1. cubic Nb3Sn, +1.5% biaxial (001) strain at constant perpendicular cell length: PET-OMAD-S (machine-learned potential) ΔE vs. the undeformed cell 8.549 meV atom⁻¹, direction-averaged in-plane stress σip (positive for tension) 4.841 GPa
2. InGaPAs (Pm, No. 6), +2.4% biaxial (100) strain at constant perpendicular cell length: optB88-vdW ΔE vs. the undeformed cell 10.74 meV atom⁻¹, direction-averaged in-plane stress σip (positive for tension) 2.732 GPa